Computed values

formula & symmetry & system & method & remark & result \\
\hline
In4GaAs2Sb3 & R3m & - & optB88-vdW & doubtful: it includes the strain energy of another functional's geometry & formation energy -0.1 eV/atom \\
C2/c Ta₂O₅(100) with a Fddd TiSi₂(001) overlayer & - & - & r2SCAN+rVV10 & - & shortest distance across 1.79 Å; interface dipole -1.25 eV \\
zirconium germanide (Zr₂Ge) & I4/mcm & - & HSE06 & - & volume 20 Å³/atom \\
sodium strontium iridium oxide (NaSr₂IrO₆) & P2₁/c & - & r²SCAN & - & field gradient Vzz (Na) 0.43 ×10²¹ V/m²; field gradient's asymmetry (Na) 0.89; quadrupole coupling size (Na) 1.07 MHz; highest NQR line (Na) 0.603 MHz; field gradient Vzz (Sr) -3.42 ×10²¹ V/m²; field gradient's asymmetry (Sr) 0.47 \\
Rb₃ClBr₂ & P3̄m1 & - & HSEsol+SOC & - & elastic constant C33 21.09 GPa; elastic constant C44 11.92 GPa; Poisson's ratio (Hill average) 0.284; longitudinal speed of sound in a polycrystal 2.779 km/s; transverse speed of sound in a polycrystal 1.527 km/s; elastic Debye temperature 150.3 K \\
magnesium zinc nitride (MgZn₂N₂) & P3̄m1 & - & r2SCAN + SOC & - & r2SCAN gap with the coupling 0.68 eV \\
TmBi2O4Br & P4/mmm & - & r²SCAN & - & mean electron effective mass 0.27 m_e \\
LaCN₂Cl & P2₁/m & substitutional silicon impurity at the nitrogen site, on the 2e position, fractional coordinates 0.57, 0.25, 0.84 & r2SCAN with HSE06 band edges & - & unpaired electrons (charge +3) 0.00; unpaired electrons (charge +1) 0.00; unpaired electrons (charge 0) 1; unpaired electrons (charge -1) 0.00 \\
MnCoAl4O8 & F-43m & - & PBEsol & not the ground state & Poisson's ratio (Hill average) 0.312; longitudinal speed of sound in a polycrystal 8.545 km/s; transverse speed of sound in a polycrystal 4.468 km/s; elastic Debye temperature 699.5 K \\
intermetallic LaZrPt & P4/nmm & - & r²SCAN & - & electrons per atom (filled shells, La 5d) 2.3; band centre from the Fermi level (filled shells, La 5d) -1.52 eV; electrons per atom (filled shells, La 4f) 0.1; band centre from the Fermi level (filled shells, La 4f) -1.68 eV; electrons per atom (filled shells, Zr 4d) 3.0; band centre from the Fermi level (filled shells, Zr 4d) -2.35 eV \\
barium copper antimonide (BaCu₂Sb₂) & I4/mmm & (101)-oriented surface, outermost layer Sb, subsurface Cu, Ba and Sb & r²SCAN & - & surface energy 0.6 J/m2 \\
RuSbAs & Pmn2₁ & - & HSE06 & - & calculated band gap 0.8 eV \\
potassium iron molybdenum oxide (KFeMo₂O₈) & C2/c & - & r2SCAN+U & - & elastic constant (C44) 15.4 GPa; elastic constant (C55) 18.4 GPa; elastic constant (C66) 26.5 GPa; elastic constant (C15) -0.8 GPa; elastic constant (C25) -7.4 GPa; elastic constant (C35) 1.5 GPa \\
Mn₂Al₃Si₃O₁₄H₃ & P2₁/m & - & SCAN & - & bulk modulus 147 GPa \\
CoPS (cobalt phosphosulfide) & Pmn2₁ & - & optB88-vdW & doubtful: the gap is so narrow that the bands may be crossed or inverted & calculated smallest direct gap 0.860 eV \\
GaZn₂AsO₆ & C2/c & - & r²SCAN & - & electron Frohlich coupling 1.30; electron polaron binding 88 meV; electron polaron mass 0.34 m_e; mean longitudinal polar phonon 66 meV \\